First-principles data

With r2SCAN, averaged at 300 K, over all directions, we obtain for SiPN<sub>3</sub> in P2<sub>1</sub>, no. 4 an average hole effective mass of 1.86 m_0.
With r2SCAN, averaged at 300 K, over all directions, we obtain for Lu<sub>3</sub>B<sub>5</sub>O<sub>12</sub> in Pmna, no. 53 an average hole effective mass of 7.41 m_0.
Calculations on AlGeAsO6 in P42nm with r2SCAN+rVV10, averaged at 300 K yield an average hole effective mass of 1.39 m_0.